Simulation summary

According to DFT (r2SCAN), PbHg2Zn3Se6 [Pmm2, #25] has a formation energy of -0.54 eV per atom.

At the DFT (r2SCAN) level, Ba4AuZn [P4/mmm, #123] shows a formation energy of -0.34 eV per atom.

At the DFT (LDA) level, TaW3Mo2N6 [P3m1, #156] (remark: doubtful: it includes the strain energy of another functional's geometry) shows a formation energy of -0.54 eV per atom.

According to PET-OMat-S (machine-learned potential), ScCuHf2N4 [Cmcm] has a formation energy of -1.32 eV per atom.

At the DFT (r2SCAN) level, Y4Mg5Co2 [P2/m, #10] shows a formation energy of -0.05 eV per atom.

According to r2SCAN+rVV10, Sr4PBr5 [C2/m, #12] has a formation energy of -2.17 eV per atom.

According to r2SCAN+U+rVV10, Rb2NiCl5 [I4mm, #107] has a formation energy of -1.48 eV per atom.

According to DFT (r2SCAN), SrIrGe2 [Cmcm, #63] has a formation energy of -0.60 eV per atom.